First-principles data

According to PET-OMat-S (machine-learned potential), MoTiNb$_{2}$O$_{8}$ (Pmmm) (remark: doubtful: it relaxed to a cell whose proportions differ from the given one's by over 8%) has a cell volume of 144.0 Å³ and a number of atoms in the cell of 12.